Sb₂Te(0001) on top of InAs(111)A
functional: r2SCAN+rVV10
shortest distance across: 3.00 Å
interface dipole: -0.02 eV

K2NaTlO3 (P21/c)
functional: r2SCAN meta-GGA
mean Bader charge (K): 0.82 e
mean Bader charge (Na): 0.86 e
mean Bader charge (Tl): 1.28 e
mean Bader charge (O): -1.26 e

In(101) on NbSi2(11−21) (C40 structure)
functional: r2SCAN+rVV10
work of separation: 1.79 J/m²
work of adhesion (at most twice the metal's surface energy): 1.03 J/m²
contact angle: 0 degrees
spacing: 2.14 Å

strontium iron rhenium oxide (C2/m)
functional: r2SCAN+U
sizes of spin moments (with spin-orbit coupling, Fe): 3.49 μB
sizes of spin moments (with spin-orbit coupling, Re): 0.45 μB
net spin moment (with spin-orbit coupling): 3.04 μB per formula unit

I4/mcm BaTe2(101) on I-4 ZnAl2Se4(100)
functional: r2SCAN+rVV10
work of separation: 0.63 J/m²
shortest distance across: 2.59 Å
interface dipole: -1.30 eV

BiSb₃ (Pmm2)
functional: r2SCAN+rVV10
electrons per atom (filled shells, Sb 5p): 3.2
band centre from the Fermi level (filled shells, Sb 5p): -3.12 eV

olivine-type magnesium thioaluminate
functional: r2SCAN meta-GGA
electron density of states mass: 1.3 m_e
effective density of conduction states at 300 K: 3.5e+19 per cm³
distance to the next conduction band: 0.28 eV
hole mass: 1.7 m_e
hole density of states mass: 4.1 m_e
effective density of valence states at 300 K: 2.1e+20 per cm³

YBiO2I2 (P4mm), neutral I vacancy (next to 1 Bi, 8 I, 4 O and 4 Y), 24-atom cell, from the pure elements
functional: optB86b-vdW
remark: doubtful: it includes the strain energy of another functional's geometry
formation energy: 3.79 eV